First-principles data

Q: What does r²SCAN+U give for Li2CoMnP2O8 in P2_1/m?
A: The magnitude of e²qQ/h at the Mn site is 25.5 MHz and the highest NQR transition frequency for Mn is 7.47 MHz.

Q: What does HSE06 hybrid DFT give for emplectite CuBiS2?
A: The theoretical smallest direct gap is 1.49 eV.
In the lab, it shows a band gap of 1.65 eV.

Task: estimate the r2SCAN meta-GGA result for calcium platinum silicide (CaPt2Si2) in P4/nmm.
Answer: L* 81, a* coordinate in CIELAB color space -3, CIELAB b* 12 and chroma C* 13

Q: What does r²SCAN + SOC give for electrons in LaAgSnTe3 in P21/m (remark: The undoped crystal's own electrons and holes change the coefficient by 10 μV/K or more up to 10¹⁸ per cm³ at 900 K, and the second set's often at heavier doping and lower temperature too. Those values hang on the gap, and on giving electrons and holes the same relaxation time. r2SCAN usually makes a gap too narrow. HSE06 gives these bands a gap of 1.11 eV)?
A: The S (900 K, doping 1e+18 cm⁻³) is -453 μV K⁻¹, the S (900 K, doping 1e+19 cm⁻³) is -482 μV K⁻¹, the S (900 K, doping 1e+20 cm⁻³) is -290 μV K⁻¹ and the S (900 K, doping 1e+21 cm⁻³) is -113 μV K⁻¹.

Task: estimate the r2SCAN meta-GGA result for TaNb6Sb in Amm2.
Answer: heat of formation -0.12 eV per atom

Q: What does r2SCAN meta-GGA give for vanadium phosphide (V2P) in Pnma?
A: The ρλ figure of merit along the worst transport axis is 15.1 ×10⁻¹⁶ Ω m².

Task: estimate the r²SCAN+U result for BiFeO3 in R3m.
Answer: ab-plane effective electron mass 2.0 mₑ and me*[001] 2.7 mₑ

Q: What does r2SCAN meta-GGA give for HgLi2GeS2Se2 in Fmm2 (on the lattice of Li2HgSiS2Se2)?
A: The Hill-averaged shear modulus GH is 17.23 GPa, the VRH-averaged elastic modulus E is 45.82 GPa, the Poisson's ratio νH in the Hill approximation is 0.329, the isotropic aggregate VP is 3.780 km/s and the polycrystalline transverse sound velocity is 1.907 km/s.

Q: What does r2SCAN meta-GGA give for CoRhAs6 in C2/m?
A: The principal EFG component Vzz at the Co site is -2.31 ×10²¹ V/m², the EFG asymmetry parameter η at the Co site is 0.42, the magnitude of e²qQ/h at the Co site is 23.5 MHz, the highest NQR transition frequency for Co is 4.94 MHz, the principal EFG component Vzz at the Rh site is -2.43 ×10²¹ V/m² and the EFG asymmetry parameter η at the Rh site is 0.47.

Task: estimate the r2SCAN meta-GGA result for Cu4La2AsP3 in P-4m2.
Answer: interband part of Im ε(ω) at a photon energy of 3 eV 15 and interband part of Im ε(ω) at a photon energy of 5 eV 8.3

Task: estimate the r²SCAN+rVV10 result for barium copper americium selenide (BaCuAmSe3) in Cmcm.
Answer: Fermi-level density of states 0.46 per eV per atom

Task: estimate the r2SCAN meta-GGA result for lanthanum hafnium nitride (LaHf2N3) in P-3m1.
Answer: interband part of Im ε(ω) at a photon energy of 3 eV 1.4 and interband part of Im ε(ω) at a photon energy of 5 eV 5.0

Q: What does r²SCAN+U give for BaCoV2O8 in P-3 (at 300 K)?
A: The frequency below which phonons contribute 50% of κL in 100 nm grains is 86 1/cm and the frequency below which phonons contribute 90% of κL in 100 nm grains is 391 1/cm.

Task: estimate the PET-OMat-S (machine-learned potential) result for Cd2Hg2S3Te in R3m (remark: without LO-TO splitting).
Answer: highest Γ-point phonon frequency 271 1/cm

Q: What does rVV10 give for In4N3Sb in Pmm2?
A: The atomic volume is 20.2 A^3/atom.

Task: estimate the r2SCAN meta-GGA result for Cr2MnFeAl2 in P4mm (remark: metallic, and in good metals electrons carry most of the heat).
Answer: B/G ratio 1.54, longitudinal wave velocity 5.81 km/s, transverse speed of sound 3.43 km/s, mean sound speed 3.80 km/s, θD 473 K and minimum lattice thermal conductivity 1.2 W/m-K

Task: estimate the r2SCAN meta-GGA result for ordered Mg0.5Zn1.5Ag in Fmmm.
Answer: width of the energy range where the principal components of Re ε differ in sign 0.00 eV and average interband ε₂ between 800 and 2500 nm 34

Task: estimate the DFT-LDA result for Ga4PBi3 in R3m.
Answer: mean density of states in a window of roughly ±0.2 eV centred on EF 0.119 states/eV per atom

Q: What does time-dependent r²SCAN give for RhIr4 in I4/m?
A: The energy of the dominant peak in the electron energy-loss spectrum from time-dependent DFT is 33.9 eV.

Q: What does DFT (PBEsol) give for Ag2GeS3 in Cc (+1% biaxial strain in the (010) plane, other dimensions held)?
A: The wavenumber of the lowest-lying optical phonon at the Brillouin zone centre (negative if imaginary) is 26.97 1/cm.

Q: What does r2SCAN meta-GGA give for lead magnesium oxide (PbMgO3) in R3c?
A: The average electron effective mass is 0.32 mₑ.

Q: What does r²SCAN+rVV10 with HSE06 band edges give for Ni (111) on top of CaO (001)?
A: The n-type SBH is 2.82 eV.

Task: estimate the r2SCAN meta-GGA result for Sr2AgP2O8 in C2/m (remark: without LO-TO splitting).
Answer: highest Γ-point phonon frequency 1113 1/cm

Q: What does r²SCAN with HSE06 band edges give for HfO2 with an InIr metal gate (remark: a learned potential made the glass; doubtful)?
A: The p-type SBH is 3.874 eV.

Q: What does SevenNet-l3i5 (machine-learned potential) give for Al2Si2O7 in P21/c?
A: The Hill-averaged shear modulus GH is 77.24 GPa, the VRH-averaged elastic modulus E is 193.6 GPa, the Poisson's ratio νH in the Hill approximation is 0.253, the isotropic aggregate VP is 8.654 km/s, the polycrystalline transverse sound velocity is 4.974 km/s and the elastic Debye temperature θD is 745.4 K.

Q: What does r²SCAN+rVV10 give for I4/mmm TiAl3(101) on P-4m2 HgCdTe2(001) [zincblende (100)]?
A: The closest atomic contact across the interface is 2.60 Å and the potential step due to the interface dipole is 0.10 eV.

Task: estimate the r²SCAN+rVV10 and r²SCAN result for Ba2Ca2BiSbS in I4mm.
Answer: k²_max (thickness-shear mode) 0.0 %, maximum clamped-film piezoelectric constant e31,f 0.01 C/m² and maximum harvesting FOM (e31,f)²/(ε_0ε_r) 0 GPa

Q: What does HSE06 hybrid DFT give for sodium thallium mercury chloride (Na2TlHgCl6) in R3?
A: The theoretical smallest direct gap is 0.77 eV.

Q: What does r²SCAN with HSE06 band edges give for Gd on Hf's site in Hf3TiO8 in I-42m (site 2a at 0 0 0)?
A: The number of unpaired electrons outside 4f shells in charge state +1 is 0.00, the number of unpaired electrons outside 4f shells in charge state 0 is 1 and the number of unpaired electrons outside 4f shells in charge state -1 is 0.00.

Task: estimate the linear response in r²SCAN result for molybdenum boride (MoB2) in R-3m (spin-orbit: if heavy).
Answer: EPC constant λ (r2SCAN, SOC-corrected where applicable) 0.67

Task: estimate the r2SCAN meta-GGA result for ordered Mg0.75Zn0.25O in P4/mmm.
Answer: hole Fröhlich polaron binding energy 256 meV and electron Fröhlich polaron binding energy 132 meV

Q: What does DFT-LDA give for ordered Hf0.5Zr0.5Fe2 in F-43m (+2% uniaxial strain along [001], other dimensions held)?
A: The E_strained − E_unstrained is 1.922 meV/atom and the axial stress under uniaxial loading (tensile positive) is 3.580 GPa.